Calculated properties

formula  space group  functional  Fermi-level density of states [per eV per atom]
SrCaPd4Ge2 (strontium calcium palladium germanide)  No. 187  DFT (r2SCAN)  0.48
Ca2Cu2Ga intermetallic  No. 15  DFT (r2SCAN)  0.57
ZrRh3B  Pm-3m  DFT (r2SCAN)  0.017
HoCoSn  Pnma  DFT (r2SCAN)  0.52
LuNiGe3 (lutetium nickel germanide)  No. 65  DFT (r2SCAN)  0.25
Ni2PdPtGe2 (nickel palladium platinum germanide)  No. 99  DFT (r2SCAN)  0.17
Ba2ScTcO6 (barium scandium technetium oxide)  No. 12  DFT (r2SCAN)  0.17
CaIn6Sn5  Immm  DFT (r2SCAN)  0.46
SrMg4AgZn2 intermetallic  No. 166  DFT (r2SCAN)  0.42
RhCu2Zn intermetallic  No. 119  DFT (r2SCAN)  0.35
SrIr3Ga4 intermetallic  No. 123  DFT (r2SCAN)  0.45
MgAg2Zn6 intermetallic  No. 71  DFT (r2SCAN)  0.27
Ta3Ru intermetallic  No. 223  DFT (r2SCAN)  0.64
CsV5Se8 (cesium vanadium selenide)  No. 12  DFT (r2SCAN)  0.22
Ta2CN  No. 123  DFT (r2SCAN)  0.36
Mg2ZnIn intermetallic  No. 139  DFT (r2SCAN)  0.35
Y2Zn5In  Cmcm  DFT (r2SCAN)  0.49
Ta3C (tantalum carbide)  No. 59  DFT (r2SCAN)  0.36
TaMnP (tantalum manganese phosphide)  No. 62  DFT (r2SCAN)  0.49
Ca3Pd3Ga8  Immm  DFT (r2SCAN)  0.28
CuCoCr4S8 (copper cobalt chromium sulfide)  No. 216  DFT (r2SCAN)  0.51
Mn2NiRh9 intermetallic  No. 123  DFT (r2SCAN)  1.08
In3Ga2Bi2 intermetallic  No. 12  r2SCAN+rVV10  0.41
NaPd5As2 (sodium palladium arsenide)  No. 71  DFT (r2SCAN)  0.43